Calculated properties

At the r2SCAN meta-GGA level, the (001) facet of SmCu2Sn2 intermetallic (space group P4/nmm, tetragonal) (Sm termination above Sn and, on the other side, Cu termination above 2 Sn) shows an average surface energy of 1.01 J m-2 and an isotropic part of the mean tensile surface stress of -0.1 N/m.

According to r2SCAN meta-GGA, NaZr2Ta4Bi2 intermetallic (space group I4/mmm, tetragonal) has a V/N of 22.5 Å^3/atom.

According to r2SCAN + spin-orbit coupling, holes in Bi2(SO4)3 (space group C2/c) has a max. power factor/τ (T = 300 K) of 14 ×10¹⁰ W/(m K² s), a max. power factor/τ (T = 600 K) of 13 ×10¹⁰ W/(m K² s) and a max. power factor/τ (T = 900 K) of 12 ×10¹⁰ W/(m K² s).

According to r2SCAN+rVV10, BeTe(110) grown on Ge(110), fit 2 has an interface separation work (W_sep) of 1.10 J m-2, a minimum distance across the interface of 2.27 Å and an interface dipole Δ of -0.16 eV.